Computed values

Crystal, Symmetry, Case, Method, Mean atomic volume [Å^3/atom]
WPd3, #139, -, DFT (PBEsol), 15
ordered AlAs0.75Sb0.25, #115, -, PET-OMAD-S (machine-learned potential), 24
Nb2RuTi3, #194, -, DFT (r2SCAN), 17
Hf3Ni2Pd2As4, #6, -, DFT (r2SCAN), 17
HfSnTe4, #82, -, DFT (r2SCAN), 40
Hf3RuSi3, #63, -, DFT (r2SCAN), 16
HfRhNiCu, #47, -0.8% (001) biaxial strain, PET-OMat-S (machine-learned potential), 14
BiPdTeO6, #163, -, DFT (r2SCAN), 13